DFT-PBE gives hcp Ag (space group P63/mmc) a unit cell volume of 35.70 Å³, a number of atoms in the cell of 2 and a volume per atom of 17.85 Å³. MACE-MPA-0 (machine-learned potential) predicts that LaNi2As2 (space group P4/nmm) has a unit cell volume of 172.8 Å³ and a number of formula units Z of 2.